Calculated properties

According to the study of adsorption in HSE06+D4 (starting from r2SCAN's structures), a (001) slab of tetragonal magnesium zirconium nitride MgZr₄N₅ in No. 87 has a ΔE_ads of O (HSE06-D4) of -0.35 eV.